DFT results

KCdCrBr₆ (P312) by DFT-LDA → net magnetization 0.33 Bohr magnetons per atom